Simulation summary

M-type hexaferrite Fe12BaO19; r2SCAN+D4; total magnetic moment per formula unit 20.00 μB
Mg4SrGe3 [P4/mmm, #123]; DFT (r2SCAN); total magnetic moment per formula unit 0.00 μB
rock-salt EuS; TPSS; total magnetic moment per formula unit 6.9 μB
V7N6 [R-3, #148]; DFT (r2SCAN); total magnetic moment per formula unit 0.00 μB
Ti3Al2B4N3 [P-3m1]; DFT (PBE); total magnetic moment per formula unit 0.00 μB
Zr7C2 [P3]; DFT (r2SCAN); total magnetic moment per formula unit 0.00 μB
VZr3S8 [R-3m, #166]; r2SCAN+D3(BJ) (remark: another spin order may be lower); total magnetic moment per formula unit 1.00 μB
NbNS [Pmmn, #59]; r2SCAN+D4; total magnetic moment per formula unit 0.00 μB
chalcopyrite ZnGeP2 [I-42d, #122]; DFT (PBE); total magnetic moment per formula unit 0.00 μB
RuCs4O4 [I4/m, #87]; r2SCAN+D3(BJ)-ATM (remark: not the ground state); total magnetic moment per formula unit 2.00 μB
FeMoV4 [P4/mmm, #123]; DFT (r2SCAN); total magnetic moment per formula unit 0.00 μB
Zr2Mn2Y2CaNaO12 [P1, #1]; DFT (r2SCAN); total magnetic moment per formula unit 7.0 μB
Ag8Hf4TaO32P7 [P1, #1]; r2SCANh; total magnetic moment per formula unit 0.00 μB
Al2Se3 [P6_1, #169]; HSEsol; total magnetic moment per formula unit 0.00 μB
TiLaSrO4 [Fmm2, #42]; r2SCAN+U; total magnetic moment per formula unit 0.00 μB
ThNaCsF6 [F-43m, #216]; hybrid DFT (HSE06); total magnetic moment per formula unit 0.00 μB
NbBiO4 [I4_1/amd, #141]; DFT (r2SCAN); total magnetic moment per formula unit 0.00 μB
L10 CoPt [P4/mmm]; BLYP; total magnetic moment per formula unit 2.27 μB
Ag2LaO4 [I4_1/a, #88]; DFT (r2SCAN); total magnetic moment per formula unit 0.00 μB
Pd2Ni13Ta5 [I4/mmm, #139]; DFT (r2SCAN); total magnetic moment per formula unit 0.00 μB
Mn3Cd5Se4Te4 [R3m, #160]; hybrid DFT (HSE06) (remark: not the ground state); total magnetic moment per formula unit 15.00 μB
forsterite (Mg2SiO4) [Pnma, #62]; DFT (r2SCAN); total magnetic moment per formula unit 0.00 μB
PtPdBr4 [P-1, #2]; HSE06+D3; total magnetic moment per formula unit 0.00 μB
MoCeLi2N4 [I-42m, #121]; DFT (r2SCAN); total magnetic moment per formula unit 0.00 μB